First-principles data

r²SCAN run on As3 Ni1 Zr5 (space group P63/mcm, no. 193) finished: energy above the hull (EAH) = 82 meV atom⁻¹, cohesive energy (E_coh) = 5.64 eV atom⁻¹, density of states at the Fermi level = 0.67 per eV per atom, γ_bare = 14.22 mJ/(mol K²), ρ_calc = 7.53 g cm⁻³
r²SCAN run on Co1 Cu1 Rh1 V1 (space group F-43m, no. 216) finished: energy above the hull (EAH) = 92 meV atom⁻¹, cohesive energy (E_coh) = 4.81 eV atom⁻¹, density of states at the Fermi level = 0.45 per eV per atom, γ_bare = 4.20 mJ/(mol K²), ρ_calc = 9.37 g cm⁻³
r²SCAN run on CaPt6B3 (space group Cm) finished: energy above the hull (EAH) = 100 meV atom⁻¹, cohesive energy (E_coh) = 5.96 eV atom⁻¹, density of states at the Fermi level = 0.29 per eV per atom, γ_bare = 6.9 mJ/(mol K²), ρ_calc = 14.49 g cm⁻³, SOC-corrected formation energy = -0.446 eV atom⁻¹
r²SCAN run on Ti4CoAg (space group P4/mmm) finished: energy above the hull (EAH) = 1 meV atom⁻¹, cohesive energy (E_coh) = 4.55 eV atom⁻¹, density of states at the Fermi level = 0.58 per eV per atom, γ_bare = 8.16 mJ/(mol K²), ρ_calc = 6.29 g cm⁻³
r²SCAN run on LaSc3Zn4 (space group P4/mmm) finished: energy above the hull (EAH) = 64 meV atom⁻¹, cohesive energy (E_coh) = 3.06 eV atom⁻¹, density of states at the Fermi level = 0.88 per eV per atom, γ_bare = 16.56 mJ/(mol K²), ρ_calc = 5.41 g cm⁻³
r2SCAN+rVV10 run on Pt1 Ta2 Te6 (space group C2/m, no. 12) finished: energy above the hull (EAH) = 47 meV atom⁻¹, cohesive energy (E_coh) = 4.58 eV atom⁻¹, density of states at the Fermi level = 0.23 per eV per atom, γ_bare = 4.77 mJ/(mol K²), ρ_calc = 8.88 g cm⁻³, SOC-corrected formation energy = -0.364 eV atom⁻¹
r²SCAN run on S2 Yb1 (space group P-1, no. 2) finished: energy above the hull (EAH) = 92 meV atom⁻¹, cohesive energy (E_coh) = 4.29 eV atom⁻¹, density of states at the Fermi level = 1.29 per eV per atom, γ_bare = 9.12 mJ/(mol K²), ρ_calc = 6.19 g cm⁻³, SOC-corrected formation energy = -1.661 eV atom⁻¹
r²SCAN run on Co1 La2 N1 Rh1 (space group P4/mmm, no. 123) finished: energy above the hull (EAH) = 168 meV atom⁻¹, cohesive energy (E_coh) = 5.33 eV atom⁻¹, density of states at the Fermi level = 0.35 per eV per atom, γ_bare = 4.10 mJ/(mol K²), ρ_calc = 7.76 g cm⁻³
r²SCAN run on Sc1 Si2 (space group I41/amd, no. 141) finished: energy above the hull (EAH) = 76 meV atom⁻¹, cohesive energy (E_coh) = 4.96 eV atom⁻¹, density of states at the Fermi level = 0.40 per eV per atom, γ_bare = 2.85 mJ/(mol K²), ρ_calc = 3.32 g cm⁻³
r²SCAN run on Ga3 Mn1 V12 (space group Pmmm, no. 47) finished: energy above the hull (EAH) = 32 meV atom⁻¹, cohesive energy (E_coh) = 4.44 eV atom⁻¹, density of states at the Fermi level = 0.88 per eV per atom, γ_bare = 33.3 mJ/(mol K²), ρ_calc = 6.83 g cm⁻³
r²SCAN run on Co4 In1 Y1 (space group F-43m, no. 216) finished: energy above the hull (EAH) = 115 meV atom⁻¹, cohesive energy (E_coh) = 4.34 eV atom⁻¹, density of states at the Fermi level = 1.15 per eV per atom, γ_bare = 16.26 mJ/(mol K²), ρ_calc = 8.20 g cm⁻³
r²SCAN run on Si1 Ti1 W1 (space group Pnma, no. 62) finished: energy above the hull (EAH) = 10 meV atom⁻¹, cohesive energy (E_coh) = 6.35 eV atom⁻¹, density of states at the Fermi level = 0.42 per eV per atom, γ_bare = 2.97 mJ/(mol K²), ρ_calc = 9.48 g cm⁻³, SOC-corrected formation energy = -0.563 eV atom⁻¹
r²SCAN run on Ca2 Ge4 In1 Pt3 (space group P-4m2, no. 115) finished: energy above the hull (EAH) = 64 meV atom⁻¹, cohesive energy (E_coh) = 4.62 eV atom⁻¹, density of states at the Fermi level = 0.38 per eV per atom, γ_bare = 9.0 mJ/(mol K²), ρ_calc = 9.05 g cm⁻³, SOC-corrected formation energy = -0.697 eV atom⁻¹
r²SCAN run on Ca1 In9 Ir2 (space group P6/mmm, no. 191) finished: energy above the hull (EAH) = 46 meV atom⁻¹, cohesive energy (E_coh) = 3.45 eV atom⁻¹, density of states at the Fermi level = 0.29 per eV per atom, γ_bare = 8.3 mJ/(mol K²), ρ_calc = 8.37 g cm⁻³, SOC-corrected formation energy = -0.287 eV atom⁻¹
r²SCAN run on Mg3 Pt12 Ta1 (space group P4/mmm, no. 123) finished: energy above the hull (EAH) = 4 meV atom⁻¹, cohesive energy (E_coh) = 5.77 eV atom⁻¹, density of states at the Fermi level = 0.72 per eV per atom, γ_bare = 27.0 mJ/(mol K²), ρ_calc = 17.64 g cm⁻³, SOC-corrected formation energy = -0.664 eV atom⁻¹
r²SCAN run on Ag2 In1 La2 (space group P4/mbm, no. 127) finished: energy above the hull (EAH) = 16 meV atom⁻¹, cohesive energy (E_coh) = 3.63 eV atom⁻¹, density of states at the Fermi level = 0.74 per eV per atom, γ_bare = 8.75 mJ/(mol K²), ρ_calc = 7.41 g cm⁻³